{"compound": "Ni2V2Ta2O9", "space_group": "No. 165", "method": "PBE+U", "volume of the unit cell (30 atoms) [Å³]": 341.1}
{"compound": "Y5O", "space_group": "No. 166", "method": "DFT (PBEsol)", "unit cell volume (hexagonal axes, 18 atoms) [Å³]": 456.3}
{"compound": "MgPt4Zn11", "space_group": "P4/mmm", "method": "DFT (r2SCAN)", "unit cell volume (16 atoms) [Å³]": 225.8}
{"compound": "TlGaTe2", "space_group": "No. 140", "method": "DFT (r2SCAN)", "unit-cell volume (Z = 4) [Å³]": 508.0}
{"compound": "K2PtCl6-type Rb2ZrCl6", "method": "r²SCAN+rVV10", "cell volume [Å³]": 1016, "number of atoms in the cell": 36}
{"compound": "Pd6In3Hf2Ga", "space_group": "Cmmm", "method": "DFT (r2SCAN)", "cell volume V (24 atoms) [Å³]": 415.1, "volume per atom [Å³]": 17.30}
{"compound": "Li2AgRhBr6", "space_group": "No. 146", "method": "DFT (r2SCAN)", "cell volume (hexagonal axes) [Å³]": 717.6, "number of atoms in the cell": 30}
{"compound": "36H-SiC", "space_group": "No. 156", "method": "PBEsol+D3(BJ)", "unit cell volume (72 atoms) [Å³]": 732.7}
{"compound": "CIPS (CuInP2S6)", "space_group": "No. 9", "method": "DFT (r2SCAN)", "cell volume V (40 atoms) [Å³]": 882.4}
{"compound": "IrRh2Pt", "space_group": "I4/mmm", "method": "AM05", "conventional cell volume (Z = 2) [Å³]": 110.9}
{"compound": "ScAlCO", "space_group": "No. 166", "method": "r²SCANh", "unit-cell volume (hexagonal axes, Z = 6) [Å³]": 277.2}
{"compound": "In2PAs", "space_group": "No. 115", "method": "DFT (PBE)", "unit cell volume (4 atoms) [Å³]": 113.0}
{"compound": "InNbO4", "space_group": "No. 63", "method": "PET-OMAD-S (machine-learned potential)", "conventional cell volume (Z = 4) [Å³]": 354.1, "volume per atom [Å³]": 14.76}
{"compound": "Sn6S2Se3Te", "space_group": "No. 12", "method": "DFT (PBEsol)", "unit-cell volume [Å³]": 627.6, "number of atoms in the cell": 24}
{"compound": "V3Ge", "space_group": "No. 123", "method": "r²SCAN+SOC", "conventional cell volume [Å³]": 53.27, "number of atoms in the cell": 4}
{"compound": "MgCoSn2V3(PO4)6", "space_group": "P1", "method": "r²SCAN+U", "unit cell volume (37 atoms) [Å³]": 470.6}
{"compound": "SrMg2Br6", "space_group": "No. 162", "method": "r²SCAN+rVV10", "volume of the conventional unit cell (Z = 1) [Å³]": 266.3, "volume per atom [Å³]": 29.59}
{"compound": "CaScHf2ON3", "space_group": "No. 129", "method": "DFT (PBEsol)", "unit cell volume [Å³]": 187.7, "number of atoms in the cell": 16}
{"compound": "Ba2ZnGe3", "space_group": "No. 191", "method": "DFT (r2SCAN)", "unit cell volume [Å³]": 329.2, "number of formula units Z": 2}
{"compound": "Hf2Rh2AsP", "space_group": "No. 115", "method": "DFT (PBEsol)", "volume of the unit cell [Å³]": 105.6, "number of atoms in the cell": 6}
{"compound": "KIrSe2", "space_group": "No. 164", "method": "DFT (r2SCAN)", "unit cell volume [Å³]": 92.95, "number of atoms in the cell": 4}
{"compound": "SiC2H3F3", "space_group": "No. 28", "method": "r²SCAN+rVV10", "unit-cell volume [Å³]": 188.8, "number of atoms in the cell": 18}
{"compound": "Ni2IrPt2Cu9Ga2", "space_group": "No. 10", "method": "r²SCAN+rVV10", "unit cell volume (16 atoms) [Å³]": 195.2, "volume per atom [Å³]": 12.20}
{"compound": "KNaLiAg3P2", "space_group": "No. 160", "method": "DFT (r2SCAN)", "unit cell volume (hexagonal axes) [Å³]": 533.1, "number of atoms in the cell": 24}